DFT results

| formula | symmetry | functional | result |
|---|---|---|---|
| MoO₃ | Cc, No. 9 | PET-MAD-S 1.6 (machine-learned potential) | volume of the unit cell (Z = 4) 211.8 Å³ |
| In2AlGaP2As2 | Ima2 | HSE06 | cell volume 774.4 Å³; number of formula units Z 4; volume per atom 24.20 Å³ |